{"compound": "BaMgCu2P2", "space_group": "P-3m1", "system": "-0.5% biaxial strain in the (11-20) plane", "method": "r2SCAN", "lowest optical phonon frequency at Γ (imaginary shown as negative) [1/cm]": 80.34}